Calculated properties

With r²SCAN+U shifted to the HSE06 gap, we obtain for TbNi(SO4)(OH)3 in P2_12_12_1 (remark: 4f levels left out) an energy at which direct absorption first reaches 1 per micrometre of 6.03 eV, a theoretical excess of the optical onset over the energy gap of 0.63 eV, an energy at which direct absorption first reaches 10 per micrometre of 6.87 eV, an α at 589 nm (direct transitions only) of 0.00 per μm and a photovoltaic efficiency limit of a 0.5 μm film from direct optical transitions of 0.0 %.

With r²SCAN shifted to the HSE06 gap, we obtain for LaGaO3 in Imma an energy at which direct absorption first reaches 1 per micrometre of 5.48 eV, a theoretical excess of the optical onset over the energy gap of 0.28 eV, an energy at which direct absorption first reaches 10 per micrometre of 6.18 eV, an α at 589 nm (direct transitions only) of 0.00 per μm and a photovoltaic efficiency limit of a 0.5 μm film from direct optical transitions of 0.0 %.